{"formula": "orthorhombic WMo2Cr", "sg": "#44", "xc": "r²SCAN+rVV10", "conventional cell volume (8 atoms) [Å³]": 116.7}
{"formula": "rhombohedral CdGeO3", "sg": "#155", "xc": "DFT (r2SCAN)", "conventional cell volume (hexagonal axes, 45 atoms) [Å³]": 1043}
{"formula": "MnTa4C2S4", "sg": "P2/m", "xc": "DFT (r2SCAN)", "conventional cell volume [Å³]": 169.0, "number of atoms in the cell": 11}
{"formula": "orthorhombic ZrTiPd2", "sg": "#59", "xc": "DFT (r2SCAN)", "conventional cell volume [Å³]": 139.9, "number of formula units Z": 2, "volume per atom [Å³]": 17.49}
{"formula": "Sr2TiRuO6", "sg": "C2/m", "xc": "DFT (r2SCAN)", "conventional cell volume [Å³]": 239.8, "number of atoms in the cell": 20}
{"formula": "SC16 GaAs", "xc": "CHGNet 0.3.0+D3(BJ) (machine-learned potential)", "conventional cell volume [Å³]": 330.1, "number of formula units Z": 8}
{"formula": "cubic YNi4Mn3O12", "sg": "#204", "xc": "DFT (r2SCAN)", "conventional cell volume (Z = 2) [Å³]": 378.0}
{"formula": "tetragonal SrHfS3", "sg": "#140", "xc": "DFT (PBEsol)", "conventional cell volume (20 atoms) [Å³]": 454.6}
{"formula": "rhombohedral Ga2Al3", "sg": "#166", "xc": "DFT (PBEsol)", "conventional cell volume (hexagonal axes) [Å³]": 248.6, "number of formula units Z": 3}
{"formula": "orthorhombic NbPt2", "sg": "#71", "xc": "hybrid DFT (HSE06)", "conventional cell volume [Å³]": 93.80, "number of formula units Z": 2, "volume per atom [Å³]": 15.63}
{"formula": "cubic ScCuZn2", "sg": "#225", "xc": "DFT (PBEsol)", "conventional cell volume [Å³]": 233.4, "number of atoms in the cell": 16}
{"formula": "Mg5Zn", "sg": "R32", "xc": "DFT-LDA", "conventional cell volume (hexagonal axes) [Å³]": 354.7, "number of atoms in the cell": 18, "volume per atom [Å³]": 19.71}
{"formula": "orthorhombic Ag3Sb", "sg": "#63", "xc": "DFT (PBEsol)", "conventional cell volume [Å³]": 307.2, "number of atoms in the cell": 16}
{"formula": "monoclinic Hg4SeS2Te", "sg": "#6", "xc": "DFT (r2SCAN)", "conventional cell volume [Å³]": 233.5, "number of formula units Z": 1}
{"formula": "tetragonal Hf3Mn3Ru4Ir2", "sg": "#123", "xc": "SevenNet-l3i5 (machine-learned potential)", "conventional cell volume (12 atoms) [Å³]": 189.9}
{"formula": "monoclinic HfO2", "xc": "DFT (r2SCAN)", "conventional cell volume (12 atoms) [Å³]": 136.5}
{"formula": "YCoGeH2", "sg": "P63/mmc", "xc": "DFT (r2SCAN)", "conventional cell volume [Å³]": 115.9, "number of formula units Z": 2, "volume per atom [Å³]": 11.59}
{"formula": "tetragonal RbScO2", "sg": "#122", "xc": "hybrid DFT (HSE06)", "conventional cell volume [Å³]": 307.0, "number of formula units Z": 4, "volume per atom [Å³]": 19.19}
{"formula": "tetragonal BaCa(OCN)4", "sg": "#82", "xc": "DFT (r2SCAN)", "conventional cell volume [Å³]": 477.7, "number of atoms in the cell": 28, "volume per atom [Å³]": 17.06}
{"formula": "tetragonal AgGa2AsS2", "sg": "#119", "xc": "DFT-LDA", "conventional cell volume [Å³]": 254.4, "number of atoms in the cell": 12}
{"formula": "orthorhombic CoCuGaSb", "sg": "#26", "xc": "SevenNet-l3i5 (machine-learned potential)", "conventional cell volume (8 atoms) [Å³]": 126.2, "volume per atom [Å³]": 15.78}
{"formula": "trigonal KNiRhCl6", "sg": "#163", "xc": "PET-OMat-S (machine-learned potential)", "conventional cell volume (Z = 2) [Å³]": 473.0, "volume per atom [Å³]": 26.28}
{"formula": "monoclinic ThTa2O7", "sg": "#12", "xc": "DFT (r2SCAN)", "conventional cell volume (Z = 4) [Å³]": 500.0}
{"formula": "orthorhombic BaAlON", "sg": "#64", "xc": "r²SCAN+rVV10", "conventional cell volume (32 atoms) [Å³]": 504.0}